First-principles data

Calculations on monoclinic InGeS3 [C2/m, monoclinic] (-3% (001) biaxial strain) with rVV10 (remark: doubtful: this method may have relaxed the cell to another structure than the given one; without LO-TO splitting) yield a highest phonon wavenumber at q = 0 (without LO–TO splitting) of 419 cm^-1.